Computed values

| compound | symmetry | system | method | remark | result | measured |
|---|---|---|---|---|---|---|
| MgCdZnO3 | C2/m | Ag substituting for Mg, 1 in 6 | vdW-DF-C09 | - | theoretical highest occupied to lowest unoccupied eigenvalue gap 0.048 eV | - |
| Ir2LaO2P2Y | P4mm | sulfur substitutional on phosphorus (SP) (site 1 of 2), 1 in 8 | vdW-DF-cx | - | density of states within about 0.4 eV of the Fermi energy 0.233 states/eV per atom | - |
| As2BK3 | C2/c | - | r2SCAN + SOC | - | intrinsic thermopower along the most conductive direction at 900 K -725 uV/K; thermoelectric power of the undoped crystal along its second-best conducting axis at 900 K -460 uV/K; undoped Seebeck coefficient along the third-best conducting direction at 900 K 152 uV/K | - |
| FeTi4 | I4/m | - | DFT (PBEsol) | - | lowest zone-centre optic mode frequency (negative when imaginary) 93.09 1/cm | - |
| BrCl2CsPb | P4/mbm | - | r2SCAN+rVV10 | - | conduction-band density-of-states effective mass 0.52 m_e; effective density of states for electrons at room temperature 9.3e+18 per cm³; energy separation between the two lowest conduction bands 0.44 eV; hole effective mass 0.28 m_e; m*_DOS,h 0.28 m_e; effective density of states for holes at room temperature 3.8e+18 per cm³ | - |
| Al0.5625Ga0.4375As/In0.1875Al0.8125As0.875P0.125 on AlAs(001) | - | - | HSE06 + SOC | - | conduction band offset ΔE_c (positive if lower in the first layer) -0.188 eV; valence band offset ΔE_v (positive if lower in the second layer) 0.151 eV; theoretical energy gap of the first layer 1.948 eV; theoretical energy gap of the second layer 1.911 eV | - |
| Pb2NiCl6 | P21/c | - | r2SCAN+U+rVV10 | - | closest Ni–Cl contact distance 2.39 Å; closest Pb–Cl contact distance 2.87 Å | - |
| Ba2InAlO5 | P63/mmc | holes | r2SCAN + SOC | - | Seebeck coefficient S at T = 600 K and doping concentration 1e+18 cm⁻³ 794 uV/K; Seebeck coefficient S at T = 600 K and doping concentration 1e+19 cm⁻³ 596 uV/K; Seebeck coefficient S at T = 600 K and doping concentration 1e+20 cm⁻³ 398 uV/K; Seebeck coefficient S at T = 600 K and doping concentration 1e+21 cm⁻³ 198 uV/K | - |
| Al2GaInP2Sb2 | P1 | - | DFT (PBEsol) | - | mean atomic volume 25.5 A^3/atom | - |
| lutetium oxyhydride | F-43m | - | r2SCAN shifted to the HSE06 gap | - | lowest photon energy with direct absorption coefficient α_dir ≥ 10 μm⁻¹ 5.60 eV; α_dir(589 nm) 0.00 per μm; ideal solar cell efficiency for a 0.5 μm thick absorber with direct absorption only 0.0 % | - |
| CaGa2P2 | P63/mmc | selenium substitutional on phosphorus (SeP) | r2SCAN with HSE06 band edges | further charges may be stable | (+1/-1) transition level above the valence band 0.69 eV; (+1/-1) transition level below the conduction band 0.07 eV | - |
| AgIn2SbTe2 | Cmc21 | negative charge carriers (e⁻) | HSE06 + SOC | - | Seebeck coefficient S at room temperature and doping concentration 1e+18 cm⁻³ -165 uV/K; Seebeck coefficient S at room temperature and doping concentration 1e+19 cm⁻³ -54 uV/K | - |
| MnPd7 | Fm-3m | - | r2SCAN meta-GGA | - | bulk modulus B_0 175 GPa | - |
| LaPRu2Sn | P4/nmm | - | r2SCAN meta-GGA | - | mean atomic volume 18.8 A^3/atom | - |
| Al4N3P | R3m | - | WC | - | mean atomic volume 12.5 A^3/atom | - |
| Br4FeNaRb | P21 | - | r2SCAN+U+rVV10 | - | conduction-band density-of-states effective mass 23 m_e; effective density of states for electrons at room temperature 2.8e+21 per cm³; spacing of the two lowest conduction bands in the spin channel of the CBM 0.16 eV; hole effective mass 11 m_e; m*_DOS,h 8.6 m_e; effective density of states for holes at room temperature 6.3e+20 per cm³ | - |
| zinc-blende ZnSe | F-43m | Li on Zn's site next to a vacancy of Zn | HSE06 hybrid DFT | Li_Zn–v_Zn can rearrange into a lower defect | (0/-1) acceptor level above the valence band 0.32 eV; (0/-1) acceptor level below the conduction band 2.09 eV; (-1/-2) double acceptor level above the valence band 1.15 eV; (-1/-2) double acceptor level below the conduction band 1.27 eV; (-2/-3) triple acceptor level above the valence band 1.36 eV; (-2/-3) triple acceptor level below the conduction band 1.06 eV | - |
| indium nitride | R3m | - | r2SCAN50 | - | theoretical minimum direct energy gap 2.933 eV | InN (wurtzite, P63mc): band gap = 0.7 eV (298 K, approximate) |
| InF3(01-12) on CoCr2O4(111) | - | - | r2SCAN+rVV10 | - | interfacial work of separation 1.27 J/m2; minimum interfacial distance 1.98 Å; interfacial dipole energy -0.08 eV | - |
| ClCuSeTe | P21/c | 2D form, 3 layers | r2SCAN+D3(BJ) | - | cleavage energy E_cl 0.39 J/m2 | - |
| K2Si2O5 | Ibam | - | HSE06 hybrid DFT | - | theoretical bandgap 6.23 eV | - |
| MnCo | Pm-3m | - | r2SCAN meta-GGA | - | maximum local magnetic moment 3.02 Bohr magnetons; μ_0M_s 2.05 T; abs(P(E_F)) 85 %; energy of the lowest non-ferromagnetic order relative to the ferromagnetic state 48 meV per magnetic atom | - |
| PbPt10Sn | Pmmm | 1 + 1 superlattice | DFT (PBEsol) | - | formation energy from the elements -0.12 eV atom⁻¹ | - |
| MnNi5 | Cmmm | - | r2SCAN meta-GGA | metallic, and in good metals electrons carry most of the heat | carrier thermal conductivity LσT at room temperature calculated with PBEsol 120 W/m·K; K/μ 1.96; longitudinal speed of sound 6.13 km/s; transverse elastic wave velocity v_t 3.38 km/s; Debye velocity 3.76 km/s; characteristic Debye temperature Θ 504 K; minimal lattice thermal conductivity (k_min) 1.5 W/m·K | - |